Computed values

tetragonal BiAu5Mg in P4/mmm, no. 123 / r2SCAN meta-GGA / E_hull 60 meV atom⁻¹ / energy of cohesion 3.20 eV atom⁻¹ / DOS at EF 0.30 per eV per atom / γ_bare 4.97 mJ/(mol K²) / density ρ 14.23 g/cm³ / SOC-corrected formation energy -0.169 eV atom⁻¹
orthorhombic Th4SeS3 in Cmmm, no. 65 / r2SCAN meta-GGA / E_hull 5 meV atom⁻¹ / energy of cohesion 6.35 eV atom⁻¹ / DOS at EF 0.72 per eV per atom / γ_bare 13.52 mJ/(mol K²) / density ρ 9.49 g/cm³ / SOC-corrected formation energy -1.942 eV atom⁻¹
monoclinic InY6Te5 in C2/m, no. 12 / r2SCAN+rVV10 / E_hull 0.0 meV atom⁻¹ / energy of cohesion 4.87 eV atom⁻¹ / DOS at EF 0.42 per eV per atom / γ_bare 11.8 mJ/(mol K²) / density ρ 6.09 g/cm³ / SOC-corrected formation energy -1.431 eV atom⁻¹
monoclinic Ta2Ti2C3 in C2/m, no. 12 / r2SCAN meta-GGA / E_hull 50 meV atom⁻¹ / energy of cohesion 7.72 eV atom⁻¹ / DOS at EF 0.29 per eV per atom / γ_bare 4.83 mJ/(mol K²) / density ρ 9.82 g/cm³ / SOC-corrected formation energy -0.849 eV atom⁻¹